Computed values

| Compound | Space group | Theory | Result |
|---|---|---|---|
| PtFe$_2$B | Cmcm | DFT (r2SCAN) | unit cell volume (Z = 4) 179.7 Å³ |
| Cs2AgTaS4 | Fddd | DFT-PBE | cell volume V (Z = 8) 2204 Å³ |
| AgPtZrMg | F$\bar{4}$3m | TM | unit cell volume (Z = 4) 283.5 Å³ |
| CuLa$_2$O$_2$ | I4/mmm | DFT-PBEsol | cell volume V (Z = 2) 204.7 Å³ |
| AlGa$_3$N$_3$As | Cm | hybrid DFT (HSE06) | conventional cell volume 215.6 Å³; number of atoms in the cell 16; volume per atom 13.48 Å³ |
| Mo$_8$VGa$_7$O$_{32}$ | Fmm2 | r2SCAN+U | cell volume V 2041 Å³; number of formula units Z 4; volume per atom 10.63 Å³ |
| Mn$_2$BaP$_2$ | I4/mmm | HSEsol | cell volume V 212.9 Å³; number of atoms in the cell 10; volume per atom 21.29 Å³ |
| NiIrZrZn | F$\bar{4}$3m | r2SCAN-L | conventional cell volume (16 atoms) 243.3 Å³; volume per atom 15.20 Å³ |
| ScInN2 | R-3m | DFT (LDA) | unit-cell volume (hexagonal axes) 138.2 Å³; number of formula units Z 3 |
| CsRbLi4Br6 | C2/m | DFT-PBEsol | cell volume V 667.8 Å³; number of formula units Z 2; volume per atom 27.83 Å³ |
| Al$_2$TiMo | P4/mmm | DFT-PBEsol | cell volume 60.62 Å³; number of formula units Z 1 |
| V$_3$BiPb$_3$O$_{12}$ | Cc | optB88-vdW | unit-cell volume 1265 Å³; number of atoms in the cell 76 |
| TaZrGe2Si2 | C2 | SevenNet-0 (machine-learned potential) | cell volume V (12 atoms) 197.3 Å³ |
| GaIn$_2$As$_2$Sb | P$\bar{3}$m1 | DFT (r2SCAN) | unit-cell volume 139.7 Å³; number of atoms in the cell 6 |
| Cr2AlScS6 | R3 | DFT (r2SCAN) | unit cell volume (hexagonal axes, 30 atoms) 543.6 Å³; volume per atom 18.12 Å³ |
| MgCuO2 | I41/amd | DFT (r2SCAN) | cell volume V (Z = 8) 310.7 Å³ |
| CoFe$_{12}$Eu | Fm$\bar{3}$c | PBE+U | cell volume V (112 atoms) 1534 Å³ |
| Ba3Sc2O6 | I4/mmm | DFT (r2SCAN) | unit cell volume 368.7 Å³; number of formula units Z 2 |
| Cu3Au-type Cu$_3$Pd | - | DFT-PBE | volume of the conventional unit cell (Z = 1) 51.87 Å³ |
| LiOCN (lithium cyanate) | Cm | r2SCAN+rVV10 | conventional cell volume 82.08 Å³; number of formula units Z 2 |
| InGa3Sb2As2 | P3m1 | PET-OMat-S (machine-learned potential) | conventional cell volume 227.3 Å³; number of atoms in the cell 8; volume per atom 28.41 Å³ |
| U$_3$ZrS$_4$Se$_4$ | Pm | MACE-MPA-0 (machine-learned potential) | unit cell volume (Z = 1) 249.1 Å³ |
| Pd$_2$LuCa | Fm$\bar{3}$m | DFT-PBEsol | cell volume V (Z = 4) 318.7 Å³ |
| Sc$_5$SbSe$_4$Te$_5$ | Cm | DFT (LDA) | cell volume V (30 atoms) 790.9 Å³ |